First-principles data

At the r²SCAN level, WTaAl6 in #12 shows an average of the 12 shortest interatomic distances from the W site of 2.779 Å.